tetragonal Y4ScS5 (I4/mmm); r2SCAN; formation energy relative to the convex hull 22 meV per atom; E_coh per atom 5.74 eV/atom; Fermi-level density of states 0.48 per eV per atom; bare electronic specific heat coefficient γ 11.3 mJ/(mol K²); crystallographic density Dx 4.54 g/cm³
trigonal Sc6C2S (P-31m); r2SCAN; formation energy relative to the convex hull 50 meV per atom; E_coh per atom 5.55 eV/atom; Fermi-level density of states 0.70 per eV per atom; bare electronic specific heat coefficient γ 14.76 mJ/(mol K²); crystallographic density Dx 3.17 g/cm³
tetragonal La5Bi4As (I4/mmm); r2SCAN+rVV10; formation energy relative to the convex hull 31 meV per atom; E_coh per atom 4.82 eV/atom; Fermi-level density of states 0.08 per eV per atom; bare electronic specific heat coefficient γ 1.9 mJ/(mol K²); crystallographic density Dx 7.62 g/cm³; ΔHf (incl. SOC) -1.377 eV/atom
monoclinic MnPd4Sn (C2/m); r2SCAN; formation energy relative to the convex hull 50 meV per atom; E_coh per atom 4.28 eV/atom; Fermi-level density of states 0.34 per eV per atom; bare electronic specific heat coefficient γ 4.80 mJ/(mol K²); crystallographic density Dx 10.54 g/cm³; ΔHf (incl. SOC) -0.460 eV/atom
tetragonal HfPd2Au (P4/mmm); r2SCAN; formation energy relative to the convex hull 88 meV per atom; E_coh per atom 5.17 eV/atom; Fermi-level density of states 0.31 per eV per atom; bare electronic specific heat coefficient γ 2.92 mJ/(mol K²); crystallographic density Dx 14.41 g/cm³; ΔHf (incl. SOC) -0.680 eV/atom
tetragonal AgAu5Bi (P4/mmm); r2SCAN; formation energy relative to the convex hull 63 meV per atom; E_coh per atom 3.16 eV/atom; Fermi-level density of states 0.39 per eV per atom; bare electronic specific heat coefficient γ 6.44 mJ/(mol K²); crystallographic density Dx 15.16 g/cm³; ΔHf (incl. SOC) 0.051 eV/atom
hexagonal HoCuSi (P6_3/mmc); r2SCAN; formation energy relative to the convex hull 0.0 meV per atom; Fermi-level density of states 0.36 per eV per atom; bare electronic specific heat coefficient γ 2.55 mJ/(mol K²); crystallographic density Dx 7.82 g/cm³
tetragonal Ba5Ca4 (I4/mmm); r2SCAN; formation energy relative to the convex hull 26 meV per atom; E_coh per atom 2.03 eV/atom; Fermi-level density of states 0.92 per eV per atom; bare electronic specific heat coefficient γ 19.53 mJ/(mol K²); crystallographic density Dx 2.83 g/cm³
hexagonal Y2MgAl3 (P6_3/mmc); r2SCAN; formation energy relative to the convex hull 25 meV per atom; E_coh per atom 3.90 eV/atom; Fermi-level density of states 0.69 per eV per atom; bare electronic specific heat coefficient γ 9.72 mJ/(mol K²); crystallographic density Dx 3.67 g/cm³
tetragonal FeCu5Al2 (P4/mmm); r2SCAN; formation energy relative to the convex hull 63 meV per atom; E_coh per atom 4.05 eV/atom; Fermi-level density of states 0.34 per eV per atom; bare electronic specific heat coefficient γ 6.48 mJ/(mol K²); crystallographic density Dx 7.29 g/cm³
monoclinic Ca3N4 (C2/m); r2SCAN; formation energy relative to the convex hull 114 meV per atom; E_coh per atom 4.28 eV/atom; Fermi-level density of states 0.25 per eV per atom; bare electronic specific heat coefficient γ 4.20 mJ/(mol K²); crystallographic density Dx 2.71 g/cm³
Ca2MnGe2 (C2/m); r2SCAN; formation energy relative to the convex hull 50 meV per atom; E_coh per atom 3.66 eV/atom; Fermi-level density of states 0.24 per eV per atom; bare electronic specific heat coefficient γ 2.85 mJ/(mol K²); crystallographic density Dx 4.14 g/cm³
rhombohedral SrRhCuZn (R3m); r2SCAN; formation energy relative to the convex hull 12 meV per atom; E_coh per atom 3.46 eV/atom; Fermi-level density of states 0.37 per eV per atom; bare electronic specific heat coefficient γ 3.52 mJ/(mol K²); crystallographic density Dx 6.32 g/cm³
LiGdSi (P-62m); r2SCAN; formation energy relative to the convex hull 0.0 meV per atom; E_coh per atom 4.04 eV/atom; Fermi-level density of states 0.05 per eV per atom; bare electronic specific heat coefficient γ 0.39 mJ/(mol K²); crystallographic density Dx 5.15 g/cm³
tetragonal La4YMg (P4/mmm); r2SCAN; formation energy relative to the convex hull 25 meV per atom; E_coh per atom 3.62 eV/atom; Fermi-level density of states 0.89 per eV per atom; bare electronic specific heat coefficient γ 12.54 mJ/(mol K²); crystallographic density Dx 5.24 g/cm³
Ca5CuZn4 (P4/mmm); r2SCAN; formation energy relative to the convex hull 48 meV per atom; E_coh per atom 2.20 eV/atom; Fermi-level density of states 0.66 per eV per atom; bare electronic specific heat coefficient γ 15.5 mJ/(mol K²); crystallographic density Dx 3.65 g/cm³